[r2SCAN with HSE06 band edges] Na3SbO3 (I-43m, no. 217), antisite Na on the Sb sublattice (remark: further charges may be stable): transition level above valence band (0/-1) = 1.30 eV, transition level below conduction band (0/-1) = 2.78 eV, transition level above valence band (-1/-2) = 2.19 eV, transition level below conduction band (-1/-2) = 1.89 eV
[r2SCAN meta-GGA] CuCo2FeN (P4/mmm, no. 123): field gradient Vzz (Cu) = -0.17 ×10²¹ V/m², field gradient's asymmetry (Cu) = 0.00, quadrupole coupling size (Cu) = 0.889 MHz, highest NQR line (Cu) = 0.445 MHz, field gradient Vzz (N) = -0.03 ×10²¹ V/m²
[HSE06 hybrid DFT] orthorhombic Ta3N5, Ni substitutional on Ta, Wyck. 8f, x/a = 0, y/b = 0.13, z/c = 0.56 (remark: further charges may be stable): transition level above valence band (0/-1) = 0.00 eV, transition level below conduction band (0/-1) = 2.24 eV, transition level above valence band (-1/-2) = 0.68 eV, transition level below conduction band (-1/-2) = 1.56 eV, transition level above valence band (-2/-3) = 1.05 eV, transition level below conduction band (-2/-3) = 1.18 eV
[r2SCAN+rVV10] Sn(110)/ZnAs(001): shortest distance across = 2.61 Å, interface dipole = -0.02 eV
[r2SCAN+U+rVV10] CrCsI3 (Pbcn, no. 60): hole mass (along a) = 2.1 m_e, hole mass (along b) = 3.3 m_e, hole mass (along c) = 20 m_e
[r2SCAN meta-GGA] Cu3VTe2S2 (Cmm2) (remark: signs depend on the cell's orientation): ions' part of the Pockels coefficient (r33) = -0.34 pm/V, ions' part of the Pockels coefficient (r51) = 0.09 pm/V, ions' part of the Pockels coefficient (r42) = -0.39 pm/V, ions' part of the Pockels coefficient (r13) = 0.94 pm/V, ions' part of the Pockels coefficient (r23) = -0.15 pm/V
[r2SCAN meta-GGA] Al2Mn3B2 (Cmmm, no. 65), (010) face, Mn termination above Al: work function = 3.81 eV
[r2SCAN meta-GGA] In4La5Ba (P4/mmm, no. 123): width of hyperbolic range = 0.00 eV, mean interband ε2 from 800 to 2500 nm = 45